DFT results

Calculations on Ni3Si in Pm-3m ([110], [001] shear strain component = +4.5%) with HSE12s yield a calculated band gap of 0.00 eV. When unstrained Ni3Si (Pm-3m) is measured, the band gap is 0 eV (metallic, no gap). With WC, we obtain for Ag2Cr3TaS8 in R-3m (up-up-down spin configuration) a largest spin moment on one atom of 2.651 μB and an energy relative to the parallel start of 21.35 meV per Cr atom. With r2SCAN, we obtain for YZrIrO6 in P-31c an electron effective mass of 9.80 electron masses. With DD-r2SCANH with spin-orbit coupling, we obtain for Ba6ZrO8 in Fm-3m a calculated band gap of 4.95 eV. With DD-RSH-CAM with spin-orbit coupling, we obtain for olivine-type CaYGaO4 a calculated band gap of 7.06 eV. Calculations on Co2NiAl3 in P4/mmm with HSE06 yield a density of states within about 0.4 eV of the Fermi level of 0.332 states/eV per atom. With r2SCAN+rVV10, for the best-conducting or the mean polarisation, we obtain for TmS in Fm-3m an energy of the lowest plasmon for the best-conducting or the mean polarisation of 3.25 eV. With PBEsol, we obtain for LaScPtNiZn4 in Amm2 a volume of 17.4 Å³ per atom. Calculations on Eu3Zn2Sb4 in C2/m with r2SCAN+rVV10 yield a density of 7.18 g/cm³, an energy above competing phases of -9 meV/atom, a cohesive energy of 3.30 eV/atom and a states at Fermi level of 0.37 per eV per atom. With r2SCAN, we obtain for SrWN3 in P1 (remark: signs depend on the cell's orientation) a piezoelectric stress coefficient (e11) of -0.92 C/m², a piezoelectric stress coefficient (e12) of 0.23 C/m², a piezoelectric stress coefficient (e13) of 0.04 C/m², a piezoelectric stress coefficient (e14) of 0.17 C/m², a piezoelectric stress coefficient (e15) of 0.49 C/m² and a piezoelectric stress coefficient (e16) of -0.76 C/m². Calculations on Rb2NaAl3F12 in P21/m with r2SCAN yield a vibrational free energy (50 K) of 58 meV/atom, a vibrational free energy (100 K) of 56 meV/atom, a vibrational free energy (200 K) of 43 meV/atom, a vibrational free energy (298 K) of 23 meV/atom, a vibrational free energy (600 K) of -76 meV/atom and a vibrational free energy (1000 K) of -265 meV/atom. Calculations on Ti2CuGe in P4/mmm (-1% (001) biaxial strain) with HSE06 yield a density of states within about 0.2 eV of the Fermi level of 0.675 states/eV per atom, a mean Fermi velocity of 3.488 10⁵ m/s, an energy relative to the unstrained cell of 1.816 meV/atom and a mean in-plane stress, positive in tension of -1.878 GPa. Calculations on AgAl4 in I4/m with r2SCAN yield a formation energy of 0.05 eV per atom. Calculations on Sr3CaS2O2 in P4/mmm with r2SCAN yield a hole mass (harmonic mean over directions) of 0.892 m_e and a highest zone-centre vibration of the computed cell of 328.8 cm⁻¹. Calculations on the (210) surface of Ba2HfTaO6 in Fm-3m with r2SCAN+rVV10 yield a surface energy of 1.52 J/m². With r2SCAN, we obtain for Y5Mg4Zr in P4/mmm a shear modulus of 26.0 GPa, a Young's modulus of 65.6 GPa, a Poisson ratio of 0.26, a density of 3.77 g/cm³, a hydrostatic bulk modulus of 45.8 GPa and a universal anisotropy index of 2.8. With r2SCAN, we obtain for Ni2CoTe4 in Imma a magnetic moment of 0.00 μB per atom. With r2SCAN, we obtain for Ca3Pt8Sb in R3m a states at the Fermi level of 0.52 per eV per atom. Calculations on FeRu5Si4 in P4/mmm with r2SCAN (remark: not the ground state) yield a magnetic moment of 0.43 μB per atom. Calculations on Ag2GeO3 in P212121 (at T = 300 K) with r2SCAN yield a frequency below which heat is carried in 100 nm grains (50%) of 40 cm-1 and a frequency below which heat is carried in 100 nm grains (90%) of 207 cm-1. With r2SCAN+U, we obtain for Ra2CeReO6 in Fm-3m a largest spin moment within a sphere of 1.24 μB. With r2SCAN, we obtain for PdPt2Ag in P4/mmm a unscreened plasma energy of free electrons of 6.64 eV, a least unscreened plasma energy over polarisations of 6.11 eV, a plasmonic quality −ε1/ε2 at 633 nm of 0.91, a sunlight absorbed by an opaque piece of 24 %, a daylight through a 10 nm film of 22 % and a width of hyperbolic range of 0.00 eV. Calculations on YAgF4 in P4/mmm with r2SCAN yield an elastic constant (C11) of 158 GPa, an elastic constant (C12) of 74.8 GPa, an elastic constant (C13) of 53.3 GPa, an elastic constant (C33) of 125 GPa, an elastic constant (C44) of 19.8 GPa and an elastic constant (C66) of 47.2 GPa. With r2SCAN, we obtain for the BaCr(PO4)2(100) surface in C2/m (top layer O, then O) an outer atoms move out from slab middle (O) of -0.73 Å. Calculations on holes in α-MgCl2 with HSE06+SOC yield a Seebeck coefficient at 900 K (doping 1e+18 per cm³) of 774 μV/K, a Seebeck coefficient at 900 K (doping 1e+19 per cm³) of 576 μV/K, a Seebeck coefficient at 900 K (doping 1e+20 per cm³) of 380 μV/K and a Seebeck coefficient at 900 K (doping 1e+21 per cm³) of 199 μV/K. With r2SCAN, we obtain for Co8In in I4/mmm an absorption of a small sphere in water (400 to 700 nm) of 16 μm²/μm³ and an absorption of a small sphere in water (700 to 1350 nm) of 3.9 μm²/μm³. Calculations on the Lu_{Eu} defect (site 2 of 2) in Eu2SiS4 in P21/m (25% Lu doping) with PBEsol yield a lattice constant a of 6.306 Å, a lattice constant b of 6.342 Å, a lattice constant c of 7.774 Å, a mean distance from the doped site to its 6 nearest neighbours of 2.761 Å and a change in volume per atom of -5.458 %. Calculations on Rh10As4P in R-3m with r2SCAN yield a unscreened plasma energy of free electrons of 5.94 eV, a least unscreened plasma energy over polarisations of 5.60 eV, a lowest plasmon of 12.85 eV, a sunlight absorbed by an opaque piece of 42 %, a daylight through a 10 nm film of 26 % and a width of hyperbolic range of 0.00 eV. With r2SCAN, we obtain for La2MgGe3 in Pnma a mean Bader charge (La) of 1.47 e, a mean Bader charge (Mg) of 1.50 e and a mean Bader charge (Ge) of -1.48 e. Calculations on holes in ZnHfN2 in I41/amd with r2SCAN+SOC yield a Seebeck coefficient at 600 K (doping 1e+18 per cm³) of 656 μV/K, a Seebeck coefficient at 600 K (doping 1e+19 per cm³) of 458 μV/K, a Seebeck coefficient at 600 K (doping 1e+20 per cm³) of 264 μV/K and a Seebeck coefficient at 600 K (doping 1e+21 per cm³) of 95 μV/K. With r2SCAN, we obtain for Sc3AlB4N2 in R-3m a density of 3.89 g/cm³, an energy above competing phases of 119 meV/atom, a cohesive energy of 6.19 eV/atom and a states at Fermi level of 0.20 per eV per atom. Calculations on SrNiBr6 in R-3 with AM05 yield an elastic constant C11 of 43.63 GPa, an elastic constant C12 of 28.94 GPa, an elastic constant C13 of 26.30 GPa, an elastic constant C33 of 48.69 GPa and an elastic constant C44 of 7.33 GPa.